HSE gives AgCoF5 (110) (#15) (outermost layer half a layer of F, subsurface F and F, from the bulk band edges) a surface ionization potential (IP) of 10.76 eV.
HSE06@PBE gives an atomically thin sheet of bismuth tellurochloride (#186) (layer number N = 1) (remark: doubtful) a surface ionization potential (IP) of 6.25 eV.
r²SCAN+rVV10 gives the (101) surface of Li5SbTe (P4/mmm) a surface ionization potential (IP) of 3.48 eV.
r²SCAN+U gives Ba4MnO12Sn3 (110) (#229) (outermost layer half a layer of O, subsurface Ba2MnSnO2, from the bulk band edges) a surface ionization potential (IP) of 6.22 eV.
HSEsol gives the (11-20) surface of K4BeP2 (R-3m) (11.0 Å film) a surface ionization potential (IP) of 2.87 eV.
HSE predicts that the (100) surface of Hg3ZrS2Cl6 (P21/c) (ending in Cl over Cl and Zr, from the bulk band edges) has a surface ionization potential (IP) of 8.89 eV.
r²SCAN+U gives monoclinic iron phosphate (11-1) a surface ionization potential (IP) of 7.65 eV.
r²SCAN+U predicts that La5Mo2O12 (010) (#1) (outermost layer 3 O (out of 4 O), subsurface 2 La, from the bulk band edges) has a surface ionization potential (IP) of 3.96 eV.
r²SCAN+U gives 6H-perovskite Ba3NiO9Ru2 (0001) (outermost layer half a layer of Ni, subsurface BaO3, from the bulk band edges) a surface ionization potential (IP) of 4.60 eV.
GGA-PBEsol predicts that a slab model of the (010) surface of Ge3O4 (roughly 12 angstroms thick) has an ionization potential (IP) of 5.85 eV.
r²SCAN+rVV10 gives BaBiK (0001) (#194) a surface ionization potential (IP) of 2.86 eV.
HSE predicts that Ag3AuS2 (10-11) (#155) (outermost layer Ag, subsurface S, from the bulk band edges) has a surface ionization potential (IP) of 6.22 eV.
r²SCAN+rVV10 gives the (101) surface of Mg2TeSe (I-42d) (ending in half a plane of Te over Mg, from the bulk band edges) a surface ionization potential (IP) of 6.38 eV.
r²SCAN+rVV10 gives silver thioarsenate (010) (#31) a surface ionization potential (IP) of 5.68 eV.
r²SCAN gives Mg5O6Zn (10-1) (#12) (outermost layer Mg5O6Zn, subsurface Mg5O6Zn, from the bulk band edges) a surface ionization potential (IP) of 5.16 eV.
r²SCAN predicts that La2MgO6Ru (10-11) (#148) (outermost layer Mg, subsurface O, from the bulk band edges) has a surface ionization potential (IP) of 2.04 eV.
r²SCAN predicts that melilite-type Na2O7V2Zn (100) (outermost layer NaO, subsurface VO, from the bulk band edges) has a surface ionization potential (IP) of 5.89 eV.
HSE gives the (101) surface of HgBeSe2 (I-42d) (ending in half a plane of Se over Hg, from the bulk band edges) a surface ionization potential (IP) of 6.54 eV.
r²SCAN gives the (210) surface of Mg6HfS8 (Fm-3m) (ending in Mg2HfS4 over Mg4S4, from the bulk band edges) a surface ionization potential (IP) of 6.13 eV.
HSE12s predicts that Cd2HgTe3 (100) (#36) (thickness t = 13.8 Å) has a surface ionization potential (IP) of 5.66 eV.
sX-LDA gives cadmium cyanamide (11-20) (#166) (thickness t = 5.3 Å) a surface ionization potential (IP) of 5.65 eV.
HSE predicts that Cr2O6SnZn (01-15) (#146) (outermost layer O, subsurface Zn, from the bulk band edges) has a surface ionization potential (IP) of 6.94 eV.
HSE gives AsPdY (100) (#62) (thickness t = 10.4 Å) a surface ionization potential (IP) of 2.42 eV.
r²SCAN gives the (131) surface of Mg2TaN3 (C2/m) (ending in Mg2TaN3 over Mg2TaN3, from the bulk band edges) a surface ionization potential (IP) of 4.50 eV.